Computed values

formula, space group, functional, result
InGa2Al3P6, P31m, MACE-MPA-0 (machine-learned potential), cell volume (12 atoms) 261.2 Å³; volume per atom 21.76 Å³
Hg2CdMgSe4, #121, SevenNet-0 (machine-learned potential), unit cell volume 475.3 Å³; number of formula units Z 2
PtSeS, #156, r2SCAN+D4, unit cell volume (Z = 1) 60.30 Å³
Mg2ZnTe3O12, P-31m, HSE06 hybrid DFT, unit-cell volume 398.5 Å³; number of formula units Z 2
Sr2CdMoS6, I4/m, GGA-PBEsol, volume of the conventional unit cell 439.2 Å³; number of formula units Z 2
Ag3Gd3SiGe2, #174, r2SCAN meta-GGA, unit cell volume 188.1 Å³; number of formula units Z 1
Pb3AgAu, #5, PET-MAD-S 1.6 (machine-learned potential), unit cell volume 532.7 Å³; number of atoms in the cell 20
GeOsS, #31, r2SCAN+rVV10, unit cell volume (Z = 2) 95.10 Å³
Tl2Ga2AlSb5, R3m, HSE06 hybrid DFT, cell volume (hexagonal axes) 963.3 Å³; number of atoms in the cell 30
In2Ga3N2Sb3, R3m, PET-MAD-S 1.6 (machine-learned potential), unit cell volume (hexagonal axes) 694.5 Å³; number of formula units Z 3
Ti2N3H2, #166, r2SCAN+D4, "unit cell volume (hexagonal axes, Z = 3) 178.9 Å³"
Sr2AlGeBi, #11, WC, unit cell volume (Z = 2) 307.7 Å³; volume per atom 30.77 Å³